CaCuO$_{2}$ (Cmcm, #63) | r2SCAN meta-GGA | formation energy: -2.0 eV per atom
TiTa$_{2}$Ir$_{9}$ (P4/mmm, #123) | r2SCAN meta-GGA | states at the Fermi level per eV per atom of its element (Ti 3d): 0.19 | states at the Fermi level per eV per atom of its element (Ta 5d): 0.15 | states at the Fermi level per eV per atom of its element (Ir 5d): 0.42
Nb$_{5}$Fe (P4/mmm, #123) | PBEsol+SOC (remark: doubtful) | net magnetic moment: 0.1 μB per atom
ordered Ga$_{0.2}$In$_{0.8}$P$_{0.4}$As$_{0.6}$ (I-4m2, #119) | DFT (PBEsol) | lowest optical phonon at the zone centre (negative if imaginary): 43.07 cm⁻¹
AgInO(SeO$_{4}$) (C2/c, #15) | r2SCAN meta-GGA | nearest neighbours (Se–O): 1.65 Å | nearest neighbours (In–O): 1.99 Å | nearest neighbours (Ag–O): 2.23 Å
Ge2BiAsSe2 (Cm), 1 + 1 superlattice | DFT-LDA | density of states within about 0.4 eV of the Fermi level: 0.150 states/eV per atom
TaVGe (Fmmm, #69) | DFT (PBEsol) | formation energy: -0.2 eV per atom
Cs2LiCeCl6 (Fm-3m) | r²SCAN+U | highest NQR line (Cl): 2.94 MHz
tetragonal ZnSnP$_{2}$(100)/tetragonal InGaP$_{2}$(001) [zincblende (100)] stack, coincidence cell 2 | r²SCAN+rVV10 | work of separation: 2.29 J/m² | shortest distance across: 2.35 Å | interface dipole: -0.13 eV
LaSc$_{x}$In$_{1-x}$O$_{3}$ (x = 0.75)/BaSn$_{x}$Ti$_{1-x}$O$_{3}$ (x = 0.25) heterojunction, pseudomorphic on NdScO$_{3}$(001) | a dielectric-dependent hybrid + SOC | hole barrier from the first layer into the second: -0.0523 eV | theoretical first layer's gap: 6.43 eV | theoretical second layer's gap: 3.49 eV
YbIr$_{3}$B$_{2}$ (P6/mmm, #191) | r2SCAN meta-GGA | states at the Fermi level per eV per atom of its element (Yb 5d): 0.22 | states at the Fermi level per eV per atom of its element (Yb 4f): 3.52 | states at the Fermi level per eV per atom of its element (Ir 5d): 0.18 | states at the Fermi level per eV per atom of its element (B 2p): 0.062
TlAlSe$_{2}$ (I4/mcm, #140) | r²SCAN+rVV10 | field gradient Vzz (Tl): 0.097 ×10²¹ V/m² | field gradient's asymmetry (Tl): 0.00 | field gradient Vzz (Al): -0.81 ×10²¹ V/m² | field gradient's asymmetry (Al): 0.00 | quadrupole coupling size (Al): 2.86 MHz | highest NQR line (Al): 0.858 MHz
Cr$_{3}$RhB$_{3}$ (Cmcm, #63) | r2SCAN meta-GGA | mean Bader charge (Cr): 0.92 e | mean Bader charge (Rh): -0.76 e | mean Bader charge (B): -0.67 e
VMn$_{5}$Co$_{6}$ (Cmmm, #65) | r²SCAN + SOC | orbital moments (spins along b, V): -0.018 μB | orbital moments (spins along c, V): -0.016 μB
Zr$_{2}$Mn$_{3}$Ni (R-3m, #166), (10-11) slab | r2SCAN meta-GGA | adsorption energy of F by r2SCAN: -2.092 eV
BaAgSn (P63/mmc) | r2SCAN meta-GGA | nearest neighbours (Ag–Sn): 2.76 Å | nearest neighbours (Ba–Ag): 3.72 Å